DFT results

crystal	space group	method	result
Ca4BiTe2Br	I4/mmm	HSEsol	unit cell volume (16 atoms) 500.9 Å³
Y3Sb2S	P-3m1	HSE06	conventional cell volume 159.5 Å³; number of formula units Z 1